Computed values

crystal & symmetry & lab value & theory & remark & bulk modulus [GPa] \\
\hline
Ca4RhZn intermetallic & C2/c, No. 15 & - & r2SCAN & - & 29 \\
GaOF & P41212 & - & r2SCAN & - & 94 \\
Hf3CN2 & P-3m1, No. 164 & - & PBEsol & doubtful: two programs disagree under PBEsol & 270 \\
scandium sulfide Sc3S4 & C2/m, No. 12 & - & r2SCAN & - & 70 \\
digadolinium carbide & R-3m, No. 166 & - & r2SCAN & - & 50 \\
scandium titanium oxide Sc2Ti2O7 & Fd-3m, No. 227 & - & r²SCAN+U & - & 210 \\
calcium titanium tungsten oxide Ca2TiWO6 & P-1, No. 2 & - & r²SCAN+U & - & 185 \\
ScZrZn17 intermetallic & R3m, No. 160 & - & r2SCAN & - & 105 \\
NbAuAl & P63/mmc & - & SevenNet-l3i5 (machine-learned potential) & - & 171 \\
barium indium germanide BaIn2Ge2 & P-3m1, No. 164 & - & r2SCAN & - & 46 \\
hafnium titanium boride HfTi2B4 & Immm, No. 71 & - & r2SCAN & - & 231 \\
CuInGeSe4 & I-4, No. 82 & - & r²SCAN+rVV10 & - & 40 \\
Hf5Te4 & I4/m & - & r2SCAN & - & 83 \\
TiFe & Pm-3m & - & AM05 & - & 210 \\
Ba7AgBi2O2 & I4/mmm & - & r²SCAN+rVV10 & - & 35 \\
hafnium sulfide Hf2S3 & Cc, No. 9 & - & r2SCAN & - & 89 \\
Mg5Ag2Ga2 intermetallic & C2/m, No. 12 & - & r2SCAN & - & 55 \\
Co2Fe6VO8(PO4)3 & Pm, No. 6 & - & r²SCAN+U & - & 131 \\
Nb3Ru3Ge2Si & P31m & - & r2SCAN & - & 225 \\
yttrium silicide Y3Si & Pnma, No. 62 & - & r2SCAN & - & 58 \\
Y3Ag2AuCu3In3 & Imm2, No. 44 & - & PBEsol & - & 95 \\
manganese metasilicate clinopyroxene & - & bulk modulus = 102 GPa (clinopyroxene P21/c) & SCAN & - & 94 \\
Pt4Ni3Pd3Cu2 intermetallic & I4/mmm, No. 139 & - & EAM (force field) & - & 181 \\
In3AlSb3As & Cm, No. 8 & - & PBEsol & - & 48 \\